Simulation summary

[r2SCAN meta-GGA] Ga1 P1 S4 Zn4 (space group I-4): density = 4.09 g/cm³, energy above competing phases = 87 meV/atom, cohesive energy = 3.20 eV/atom
[r2SCAN with independent particles and HSE06's gap, at long wavelengths] Al2 K2 O7 Sb2 (space group P-3m1): long-wave birefringence by independent particles = 0.060, long-wave refractive index by independent particles = 1.76
[PET-MAD-S 1.6 (machine-learned potential)] Al1 C1 N1 W1 (space group P3m1): shear modulus (Hill average) = 90.40 GPa, Young's modulus (Hill average) = 239.8 GPa, elastic constant C11 = 371.1 GPa, elastic constant C12 = 160.2 GPa, elastic constant C13 = 124.9 GPa, elastic constant C33 = 519.5 GPa
[rev-vdW-DF2] Cl1 Cs1 O6 Sb4 (space group P6/mmm): magnetic moment = 0.00 μB/atom